Calculated properties

Crystal; Symmetry; Functional; Remark; Result
tetragonal Y4CoRh3; P4/mmm, #123; DFT (r2SCAN); -; "11 component of the elastic stiffness tensor in Voigt notation 167 GPa; 12 component of the elastic stiffness tensor in Voigt notation 79.1 GPa; 13 component of the elastic stiffness tensor in Voigt notation 68.1 GPa; 33 component of the elastic stiffness tensor in Voigt notation 168 GPa; 44 component of the elastic stiffness tensor in Voigt notation 39.7 GPa; 66 component of the elastic stiffness tensor in Voigt notation 40.8 GPa"
monoclinic MnCoB2; P21/m, #11; DFT (r2SCAN); -; 46 component of the elastic stiffness tensor in Voigt notation -2.9 GPa
orthorhombic HfCoSi3; Cmmm, #65; DFT (r2SCAN); -; "11 component of the elastic stiffness tensor in Voigt notation 288 GPa; 12 component of the elastic stiffness tensor in Voigt notation 111 GPa; 13 component of the elastic stiffness tensor in Voigt notation 92.8 GPa; 22 component of the elastic stiffness tensor in Voigt notation 393 GPa; 23 component of the elastic stiffness tensor in Voigt notation 88.4 GPa; 33 component of the elastic stiffness tensor in Voigt notation 272 GPa"
rhombohedral BaLa2Ir; R3m, #160; DFT (r2SCAN); -; "11 component of the elastic stiffness tensor in Voigt notation 46.6 GPa; 12 component of the elastic stiffness tensor in Voigt notation 23.3 GPa; 13 component of the elastic stiffness tensor in Voigt notation 11.1 GPa; 33 component of the elastic stiffness tensor in Voigt notation 25.2 GPa; 44 component of the elastic stiffness tensor in Voigt notation 5.9 GPa; 14 component of the elastic stiffness tensor in Voigt notation -1.9 GPa"
C10H9ClO3; P-1; r2SCAN+rVV10; -; "11 component of the elastic stiffness tensor in Voigt notation 21.0 GPa; 12 component of the elastic stiffness tensor in Voigt notation 16.8 GPa; 13 component of the elastic stiffness tensor in Voigt notation 13.3 GPa; 22 component of the elastic stiffness tensor in Voigt notation 28.3 GPa; 23 component of the elastic stiffness tensor in Voigt notation 6.6 GPa; 33 component of the elastic stiffness tensor in Voigt notation 26.4 GPa"
monoclinic TlV5S8; Cm, #8; r2SCAN and PBEsol+U; -; "11 component of the elastic stiffness tensor in Voigt notation 115 GPa; 12 component of the elastic stiffness tensor in Voigt notation 34.9 GPa; 13 component of the elastic stiffness tensor in Voigt notation 39.5 GPa; 22 component of the elastic stiffness tensor in Voigt notation 145 GPa; 23 component of the elastic stiffness tensor in Voigt notation 41.0 GPa; 33 component of the elastic stiffness tensor in Voigt notation 115 GPa"
orthorhombic KCuZrS3; Cmcm, #63; DFT (r2SCAN); -; "11 component of the elastic stiffness tensor in Voigt notation 125 GPa; 12 component of the elastic stiffness tensor in Voigt notation 19.2 GPa; 13 component of the elastic stiffness tensor in Voigt notation 18.0 GPa; 22 component of the elastic stiffness tensor in Voigt notation 51.1 GPa; 23 component of the elastic stiffness tensor in Voigt notation 16.8 GPa; 33 component of the elastic stiffness tensor in Voigt notation 149 GPa"
monoclinic BaPd2Sn2; C2/m, #12; DFT (r2SCAN); elastically unstable; "44 component of the elastic stiffness tensor in Voigt notation 23.2 GPa; 55 component of the elastic stiffness tensor in Voigt notation 27.2 GPa; 66 component of the elastic stiffness tensor in Voigt notation 4.8 GPa; 15 component of the elastic stiffness tensor in Voigt notation -11.4 GPa; 25 component of the elastic stiffness tensor in Voigt notation 5.0 GPa; 35 component of the elastic stiffness tensor in Voigt notation -11.7 GPa"